Within r2SCAN meta-GGA, Ba2Au (space group I4/mmm) is found to have a density of states N(E) averaged over approximately E_F ± 0.2 eV of 0.835 states/eV per atom and an average Fermi velocity of 4.237 10⁵ m/s.

Within MACE-MPA-0+D3(BJ) (machine-learned potential), BeBiO3 (space group R3) is found to have an average volume per atom of 11.9 Å³ per atom.

VBeH (space group Cmcm) was studied in r2SCAN meta-GGA, where its number of electrons per f.u. not assigned to any atom equals 0.89.

Tl2HgTcCl8 (space group P-1) was studied in r²SCAN+rVV10 shifted to the HSE06 gap, where its long-wavelength refractive index equals 2.03, its optical dielectric constant equals 4.11, its n(589 nm) equals 2.13, its optical anisotropy Δn in the long-wavelength limit equals 0.108, its refractive-index anisotropy at 589 nm equals 0.127 and its Abbe no. equals 11.

Electrons in GaZr2(PO4)3 (space group R-3c) was studied in HSE06 with spin–orbit coupling (remark: The electrons are so heavy that they may hop rather than move in bands, which the calculation assumes), where its thermopower S with 1e+18 carriers/cm³ at 600 K equals -794 μV/K, its thermopower S with 1e+19 carriers/cm³ at 600 K equals -596 μV/K, its thermopower S with 1e+20 carriers/cm³ at 600 K equals -398 μV/K and its thermopower S with 1e+21 carriers/cm³ at 600 K equals -200 μV/K.

Ba2NiTeO6(10-14) (space group R-3m) (outermost layer a half-occupied layer of Ba, subsurface O) was studied in r²SCAN+U, where its on-site magnetic moment μ of the outermost Ni atoms equals 1.53 μB.

Within r2SCAN meta-GGA, TlAuS2 (space group Cmcm) is found to have a heat of formation of -0.21 eV per atom.

La3Cu2Ag (space group P4/mmm) was studied in r2SCAN meta-GGA, where its elastic modulus c11 equals 80.8 GPa, its elastic modulus c12 equals 41.5 GPa, its elastic modulus c13 equals 43.9 GPa, its elastic modulus c33 equals 77.5 GPa, its elastic modulus c44 equals 21.8 GPa and its elastic modulus c66 equals 21.1 GPa.

In2AlGaS4 (space group I-42m) (same cell size and shape as In2AlGaSe4) was studied in r2SCAN meta-GGA, where its wavenumber of the lowest-lying optical phonon at the Brillouin zone centre (negative if imaginary) equals -33.73 cm^-1.

A nitrogen vacancy (V_N) in CaMg3SiN4 (space group I41/a) (16f lattice site located at 0.1, 0.42, 0.45) was studied in HSE06 hybrid DFT (remark: further charges may be stable), where its (+3/+2) triple donor level above the valence band equals 0.55 eV, its (+3/+2) triple donor level below the conduction band equals 3.16 eV, its (+2/+1) double donor level above the valence band equals 0.93 eV, its (+2/+1) double donor level below the conduction band equals 2.77 eV, its (+1/0) donor level above the valence band equals 3.45 eV and its (+1/0) donor level below the conduction band equals 0.25 eV.

Ba3Sr4O7 (space group Immm) was studied in r2SCAN meta-GGA, where its static dielectric constant ε_0 equals 36.6.

Hf3N2 (space group R-3c) was studied in r2SCAN meta-GGA, where its average Bader volume per Hf atom equals 15.3 Å^3 and its average Bader volume per N atom equals 11.6 Å^3.

Within r²SCAN with HSE06 band edges, Hg vacancy in Mg2HgZnS4 (space group I-42m) (in the growth that favours it most) is found to have a defect formation energy with E_F halfway between the VBM and CBM of 2.14 eV.

Within r2SCAN meta-GGA, chromium disilicide (space group I4/mmm) is found to have a 400–700 nm absorption cross section per volume of a sphere in water in the small-particle limit of 3.6 μm²/μm³ and a 700–1350 nm absorption cross section per volume of a sphere in water in the small-particle limit of 1.5 μm²/μm³.

Mn5S6 (space group P-31c) was studied in r2SCAN meta-GGA, where its principal component of the electric field gradient at the sulfur site equals -4.62 ×10²¹ V/m², its quadrupole asymmetry parameter for sulfur equals 0.41, its magnitude of the S quadrupole coupling constant equals 7.75 MHz and its frequency of the uppermost S NQR line equals 3.98 MHz.

Within r²SCAN+U, Li2CePuF8 (space group I-4) is found to have a magnitude of the Ce spin magnetic moment with spin-orbit coupling of 0.94 μB, a magnitude of the Pu spin magnetic moment with spin-orbit coupling of 4.29 μB and a total spin magnetization with SOC of 5.84 μB per formula unit.